Computed values

crystal & symmetry & functional & unit cell volume [Å³] & number of atoms in the cell \\
\hline
NbSi$_4$Ti & Amm2 & LAK & 176.7 & 12 \\